{"formula": "FeTiO3", "sg": "P1", "xc": "r2SCAN+U and HSE06", "remark": "signs depend on the cell's orientation", "e31 [C/m2]": -0.05, "e32 [C/m2]": 0.06, "e33 [C/m2]": -0.05, "e34 [C/m2]": 0.12, "e35 [C/m2]": 0.17, "e36 [C/m2]": 0.10}
{"formula": "CsB3O5", "sg": "P212121", "xc": "r2SCAN", "remark": "signs depend on the cell's orientation", "e14 [C/m2]": 0.02, "e25 [C/m2]": -0.09, "e36 [C/m2]": -0.13}
{"formula": "CuInAl4S8", "sg": "R3m", "xc": "r2SCAN", "remark": "signs depend on the cell's orientation", "e15 [C/m2]": -0.04, "e22 [C/m2]": 0.06, "e31 [C/m2]": 0.01, "e33 [C/m2]": 0.11}
{"formula": "Ga(IO3)3", "sg": "P63", "xc": "r2SCAN", "remark": "signs depend on the cell's orientation", "e14 [C/m2]": -0.03, "e15 [C/m2]": 0.92, "e31 [C/m2]": 0.82, "e33 [C/m2]": 1.21}
{"formula": "MnAlW2O8", "sg": "Pc", "xc": "r2SCAN+U and HSE06", "remark": "signs depend on the cell's orientation", "e11 [C/m2]": -0.18, "e12 [C/m2]": -0.25, "e13 [C/m2]": -0.03, "e15 [C/m2]": 0.49, "e24 [C/m2]": 0.14, "e26 [C/m2]": -0.09}
{"formula": "Zn(N3)2", "sg": "C2", "xc": "r2SCAN", "remark": "signs depend on the cell's orientation", "e14 [C/m2]": 0.21, "e16 [C/m2]": -0.09, "e21 [C/m2]": -0.07, "e22 [C/m2]": -0.26, "e23 [C/m2]": 0.23, "e25 [C/m2]": 0.10}
{"formula": "TaNbV2O6", "sg": "R3", "xc": "r2SCAN+U and HSE06", "remark": "signs depend on the cell's orientation", "e11 [C/m2]": 0.03, "e14 [C/m2]": 0.22, "e15 [C/m2]": 0.55, "e22 [C/m2]": 0.10, "e31 [C/m2]": 0.25, "e33 [C/m2]": 0.25}